First-principles data

DFT (r2SCAN) run on SrPd2SiAs (#107) finished: V_zz(As) = 12.1 ×10²¹ V/m², (V_xx − V_yy)/V_zz at the As site = 0.00, magnitude of e²qQ/h at the As site = 91.0 MHz, highest NQR transition frequency for As = 45.5 MHz
DFT (r2SCAN) run on RbAcHgO3 (#11) finished: electron occupation of the 4p subshell per rubidium atom = 5.9, occupied Rb 4p band centre relative to the VBM = -9.59 eV, electron occupation of the 5d subshell per mercury atom = 9.6, occupied Hg 5d band centre relative to the VBM = -6.30 eV, electron occupation of the 6d subshell per actinium atom = 1.2, occupied Ac 6d band centre relative to the VBM = -1.62 eV